{"formula": "BaY2S4", "sg": "Cmcm, no. 63", "xc": "DFT-r2SCAN", "net magnetic moment μ [Bohr magnetons per atom]": 0.00}
{"formula": "Mo2O3", "sg": "R-3c", "case": "(0001) surface", "xc": "DFT-r2SCAN", "work function φ [eV]": 4.61}
{"formula": "cubic TiN(100) on cubic NbO(100), lattice match 2", "xc": "r²SCAN+rVV10", "work of separation per unit area [J/m^2]": 2.31, "closest atomic contact across the interface [Å]": 2.16, "Φ(TiN) − Φ(NbO) [eV]": -0.204}
{"formula": "tetragonal strontium hafnate", "case": "+0.75% [110] uniaxial strain", "xc": "HSE06+BSE", "lowest direct exciton binding energy [eV]": 0.539, "refractive index n at 589 nm with electron-hole interaction": 2.132}